DFT results

r2SCAN+rVV10 gives a (0 1 0) slab of C16H26Cu2N4O12 (P-1) (terminated by H (out of H2O) over half a plane of H, C, HO (out of H2O) and H) an E_surf of 0.18 J m-2.
r2SCAN+rVV10 predicts that a (1 0 0) slab of ScF3 (Pm-3m) has an E_surf of 0.74 J m-2.
PET-OMat-S (machine-learned potential) gives the (100) surface of VGeSb (P4/nmm) (7.2 Å film) an E_surf of 1.17 J m-2.
MEAM (force field) predicts that the (001) surface of CrCo (Pmma) (12.9 Å film) has an E_surf of 1.83 J m-2.
DFT-r2SCAN predicts that a (0 1 0) slab of BaY2Si2O7F2 (P-1) (terminated by F over O) has an E_surf of 0.66 J m-2.
DFT-r2SCAN gives a (1 0 0) slab of Fe2CoAl (P4/nmm) an E_surf of 2.34 J m-2.
DFT-r2SCAN predicts that a (1 3 1) slab of Y2Zn5Si (Cmcm) has an E_surf of 1.44 J m-2.
DFT-r2SCAN gives a (1 0 0) slab of LiMg6GaO8 (Fm-3m) an E_surf of 1.05 J m-2.